| Compound | Space group | Functional | Result |
|---|---|---|---|
| cubic Mg2Ti3O8 | P4_332 | PBE0 | conventional cell volume 594.9 Å³; number of formula units Z 4 |
| tetragonal PaAsTe | I4/mmm | r2SCAN+rVV10 | conventional cell volume 301.8 Å³; number of atoms in the cell 12 |